Calculated properties

We ran r2SCAN+rVV10 on Cd₂Sn₂Sb₃P (C2, no. 5) and found that its energy above the hull (EAH) is 17 meV/atom, its atomisation energy per atom is 2.75 eV atom⁻¹, its ρ_calc is 5.60 g/cm^3 and its SOC-corrected formation energy is -0.064 eV atom⁻¹.

When LaHgO2Br (P21/m) is calculated with DFT-r2SCAN, the energy above the hull (EAH) is 20 meV/atom, the atomisation energy per atom is 4.41 eV atom⁻¹, the ρ_calc is 7.32 g/cm^3 and the SOC-corrected formation energy is -2.131 eV atom⁻¹.

We ran r2SCAN+U+rVV10 on Cs₂ZnMnCl₆ (Fm3̄m, no. 225) and found that its energy above the hull (EAH) is 28 meV/atom and its ρ_calc is 3.91 g/cm^3.

Measurements on Al2Te3 (phase not stated) find a cohesive energy of 3.36 eV per atom (heats of formation), a density of 4.5 g/cm³ (300 K) and a formation enthalpy of -78 kcal/mol (298 K, combustion microbomb calorimetry). When Al₂Te₃ (Cc, no. 9) is calculated with r2SCAN+rVV10, the energy above the hull (EAH) is 5 meV/atom, the atomisation energy per atom is 3.52 eV atom⁻¹, the ρ_calc is 4.55 g/cm^3 and the SOC-corrected formation energy is -0.510 eV atom⁻¹.

When CsRb₂GaO₃ (C2/m, no. 12) is calculated with DFT-r2SCAN, the energy above the hull (EAH) is 0.0 meV/atom, the atomisation energy per atom is 3.65 eV atom⁻¹ and the ρ_calc is 4.73 g/cm^3.

We ran DFT-r2SCAN on Gd₃GaS₆ (Cmc2₁, no. 36) and found that its energy above the hull (EAH) is 0.0 meV/atom, its atomisation energy per atom is 5.25 eV atom⁻¹ and its ρ_calc is 5.19 g/cm^3.

When C5H6ClN3O (P21/c) is calculated with r2SCAN+rVV10, the energy above the hull (EAH) is 252 meV/atom, the atomisation energy per atom is 4.67 eV atom⁻¹ and the ρ_calc is 1.66 g/cm^3.

When Ta₂Rh₂InSb (I4̄2d, no. 122) is calculated with DFT-r2SCAN, the energy above the hull (EAH) is 19 meV/atom, the atomisation energy per atom is 5.76 eV atom⁻¹, the ρ_calc is 11.46 g/cm^3 and the SOC-corrected formation energy is -0.473 eV atom⁻¹.